First-principles data

Calculations on Zr2Pt3AgSb3 (space group Imm2) with r2SCAN+rVV10 yield a magnetic moment of 0.00 μB/formula unit.
With r2SCAN, we obtain for Ti$_3$N (space group #194) a total magnetic moment of 0.00 μB per formula unit.
Calculations on La$_2$NbO$_5$ (space group #12) with r2SCAN yield a magnetic moment of 0.00 μB per formula unit.
With r2SCAN+D3(BJ), we obtain for V$_2$Sn$_3$Se$_{10}$ (space group #12) (remark: another spin order may be lower) a magnetic moment per formula unit of 2.01 μB.
Calculations on K2RhS2 (space group Immm) with r2SCAN yield a net moment of 0.00 μB/formula unit.
With r2SCAN, we obtain for Na$_2$CdSbS$_4$ (space group #81) a total spin moment per formula unit of 0.00 μB.
Calculations on Cu$_2$SnS$_3$ (space group #9) with HSEsol yield a magnetic moment of 0.00 μB per formula unit.
Calculations on EuPtTiTe5 (space group P21/m) with r2SCAN (remark: the magnetic order is undecided) yield a net magnetic moment of 7.02 μB per formula unit.
With r2SCAN, we obtain for In$_8$Ge$_7$O$_{24}$(CO$_4$) (space group #6) a net magnetic moment of 0.00 μB/formula unit.
With r2SCAN+U, we obtain for Sr2PbO4-type Mn$_2$GeO$_4$ a total magnetic moment per formula unit of 0.00 μB.
With r2SCAN, we obtain for Li4TiV3O8 (space group P-1) (remark: another spin order may be lower) a total spin moment of 2.83 μB per formula unit.
Calculations on Ti$_6$Al$_2$C (space group #225) with LAK yield a total magnetic moment of 2.28 μB/formula unit.
Calculations on Ba3Mo2As4 (space group Cmmm) with r2SCAN yield a net moment per formula unit of 0.00 μB.
With r2SCAN, we obtain for BaZnAm2O5 (space group I4/mcm) a net magnetic moment of 12.00 μB/formula unit.
With r2SCAN+rVV10, we obtain for FeCdSn$_2$SbAs$_3$ (space group #8) (remark: not the ground state) a total spin moment of 3.89 μB/formula unit.
With r2SCAN, we obtain for RhIrBeAl (space group I4/mmm) a magnetic moment of 0.00 μB per formula unit.